First-principles data

Nb2Co3Ge (P6_3/mmc, No. 194); r²SCAN; current spin polarization P (majority minus minority): 14 %; smallest principal value of the plasma frequency tensor: 2.44 eV; ħω_p (largest principal component): 4.05 eV; resistivity–MFP product: 15.8 10⁻¹⁶ Ω m²; minimum ρλ over the transport axes: 9.3 10⁻¹⁶ Ω m²; highest ρλ among the transport axes: 24.3 10⁻¹⁶ Ω m²